Computed values

PtTe$_{2}$ monolayer on a Pt(111) electrode by r2SCAN+rVV10 => work of separation without relaxation 1.76 J m⁻², out-of-plane spacing between the 2D layer and the electrode 2.40 angstrom, WF of the contact 5.90 eV, vacuum level shift on adding the 2D layer -1.16 eV
IrPt$_{8}$ [I4/mmm], (1 1 0) facet, 11.7 Å film by HISS (remark: doubtful: it includes the strain energy of another functional's geometry) => specific surface energy 1.98 J m⁻²
Li$_{8}$TaNb$_{7}$O$_{24}$ [R3], titanium-for-tantalum substitution by r2SCAN with HSE06 band edges (remark: further charges may be stable) => unpaired electron number in the q = +3 state 0.00, unpaired electron number in the q = +2 state 1, unpaired electron number in the q = -1 state 0.00
Sr$_{3}$P$_{4}$ [Fdd2], positive charge carriers (holes) by r2SCAN+SOC (remark: The undoped crystal's own electrons and holes change the coefficient by 10 μV/K or more up to 10¹⁸ per cm³ at 900 K, and the second set's often at heavier doping and lower temperature too. Those values hang on the gap, and on giving electrons and holes the same relaxation time. r2SCAN usually makes a gap too narrow. HSE06 gives these bands a gap of 1.49 eV) => largest ratio of power factor to scattering time at 300 K 17 ×10¹⁰ W/(m K² s), largest ratio of power factor to scattering time at 600 K 25 ×10¹⁰ W/(m K² s), largest ratio of power factor to scattering time at 900 K 27 ×10¹⁰ W/(m K² s)
Rb3DyTm2Te6 [C2/m] by r2SCAN+rVV10 => effective mass of electrons 0.47 m_e
Bi3Ga5O12 [Ia-3d] by r2SCAN meta-GGA => average longitudinal optical (LO) phonon energy 50 meV
erbium oxysulfide (Er$_{2}$O$_{2}$S) [P$\bar{3}$m1] by r2SCAN meta-GGA => average self-force constant of Er 231 N/m, average self-force constant of O 186 N/m, average self-force constant of S 125 N/m
Ti4CuZnC2 [P-6m2] by r2SCAN meta-GGA => free-carrier plasma energy without interband screening 3.38 eV, smallest eigenvalue of the unscreened plasma frequency tensor 1.66 eV, energy of the lowest plasmon mode 13.45 eV, solar absorptance of an opaque sample 46 %, VLT (10 nm film) 34 %, hyperbolic bandwidth 0.00 eV